| compound | space group | system | observed | functional | remark | result |
|---|---|---|---|---|---|---|
| PbZrO3–BaGe0.5Sn0.5O3 heterointerface grown on BaGe0.5Sn0.5O3(001) | - | - | - | a dielectric-dependent hybrid + SOC | - | valence band offset (first layer relative to the second layer) 1.041 eV; calculated bandgap of the first layer 3.333 eV; calculated bandgap of the second layer 2.042 eV |
| monoclinic Ag$_2$CdGeTeSe$_3$ | Cm, no. 8 | interstitial hydrogen atom | - | HSE06 hybrid DFT | - | ε(1+/0) − E$_v$ 0.69 eV; E$_c$ − ε(1+/0) 0.01 eV |
| tetragonal ordered Hg$_{0.4}$Cd$_{0.6}$Se$_{0.2}$S$_{0.8}$ | I$\bar{4}$m2, no. 119 | - | - | r²SCAN + SOC | The undoped crystal's own electrons and holes change the coefficient by 10 μV/K or more up to 10¹⁸ per cm³ at 600 K and up to 10¹⁹ at 900 K, and the second set's often at heavier doping and lower temperature too. Those values, of which some even have their sign reversed, hang on the gap, and on giving electrons and holes the same relaxation time. r2SCAN usually makes a gap too narrow | S$_a$ (undoped, 300 K) -634 μV/K; S$_a$ (undoped, 600 K) -290 μV/K; S$_a$ (undoped, 900 K) -181 μV/K; c-axis Seebeck coefficient α$_c$ (undoped, T = 300 K) -812 μV/K; c-axis Seebeck coefficient α$_c$ (undoped, T = 600 K) -419 μV/K; c-axis Seebeck coefficient α$_c$ (undoped, T = 900 K) -292 μV/K |
| orthorhombic Pt$_5$ZnAl$_2$ | Cmmm, no. 65 | - | - | r2SCAN meta-GGA | - | magnitude of C$_Q$(Al) 0.903 MHz; highest NQR transition frequency for Al 0.265 MHz |
| trigonal ordered Cd$_{0.75}$Zn$_{0.25}$S$_{0.5}$Te$_{0.5}$ | P3m1, no. 156 | - | - | r2SCAN meta-GGA | - | hole conductivity effective mass (directional harmonic mean) 0.317 m_e; Voigt–Reuss–Hill shear modulus 17.23 GPa; Hill-averaged Young's modulus 46.49 GPa; elastic constant C$_{11}$ 76.10 GPa; elastic constant C$_{12}$ 40.23 GPa |
| orthorhombic Ba$_2$SrCrN$_4$ | Pmmn, no. 59 | - | - | r2SCAN meta-GGA | - | ∂E$_g$/∂p 21.7 meV/GPa; calculated volume deformation potential of the band gap a$_V$ -1.48 eV; calculated hydrostatic deformation potential of the lowest direct gap (dE/d ln V) -1.51 eV; B 68.2 GPa |
| Mg6CdZnO8 | P4/mmm | at 300 K | - | r2SCAN meta-GGA | - | κ$_{lat}$ 11 W/mK; isotopically pure κ$_{ph}$ 12 W/mK; polycrystalline lattice thermal conductivity (100 nm grain size) 6.1 W/mK; thermal diffusivity of the lattice 3.4 mm²/s; C$_V$ per unit volume 3.28 MJ/(m³ K); anharmonic phonon line width in % of frequency (heat-capacity-weighted average) 2.1 |
| orthorhombic ordered W$_{0.5}$Mo$_{0.5}$S$_2$ | Cmm2, no. 35 | - | W0.5Mo0.5S2 (alloy, P63/mmc): smallest direct gap = 1.86 eV (300 K, A exciton transition energy, exciton binding not added) | r²SCAN+rVV10 | - | calculated direct gap E$_g$,dir with spin-orbit coupling included 1.63 eV |
| cubic Fr$_3$CrF$_6$ | Fm$\bar{3}$m, no. 225 | - | - | r²SCAN+U | - | electron effective mass m* 3.60 m_e |
| monoclinic AgPd(SO$_4$)$_2$ | C2/m, no. 12 | - | - | r²SCAN shifted to the HSE06 gap | - | calculated absorption onset energy minus bandgap 0.08 eV; photon energy at which the direct absorption coefficient reaches 10 μm⁻¹ 1.31 eV; direct absorption coefficient at 589 nm 41 per μm; η$_{max}$ of an ideal 0.5 μm thick solar cell (direct transitions only) 30.6 % |
| NbRu2Ni | P4/mmm | - | - | DFT-LDA | doubtful: it includes the strain energy of another functional's geometry | formation energy -0.2 eV per atom |
| antifluorite Mg$_2$C | - | - | - | r²SCAN with HSE06 band edges | - | Fermi-level limit for hole doping measured upward from the top of the valence band 0.19 eV; n-type doping limit below the CBM -0.13 eV |
| Rb2HfSeS2 | Cmcm | - | - | r²SCAN+rVV10 shifted to the HSE06 gap | - | calculated absorption onset energy minus bandgap 0.12 eV; photon energy at which the direct absorption coefficient reaches 10 μm⁻¹ 3.09 eV; direct absorption coefficient at 589 nm 0.00 per μm; η$_{max}$ of an ideal 0.5 μm thick solar cell (direct transitions only) 8.4 % |
| Sc2Ti2ReIn | P4/mmm | - | - | DFT (PBEsol) | - | density ρ 7.19 g/cm³; energy above the lowest-energy combination of other phases 117 meV per atom; N(E$_F$) 1.04 per eV per atom |
| film of ScAl$_3$N$_4$(010) [wurtzite (11-20)] on Ge(110) | - | - | - | r²SCAN+rVV10 | - | work of separation per unit area 1.72 J/m2; minimum interfacial distance 1.91 Å; dipole-induced potential shift at the interface -1.67 eV |
| BaZn2O3 | Immm | interstitial H, in the growth that favours it most | - | r²SCAN with HSE06 band edges | - | E$_f$(q = +1, E$_F$ = E$_{VBM}$) -0.87 eV; E$_f$(q = -1, E$_F$ = E$_{VBM}$) 4.82 eV |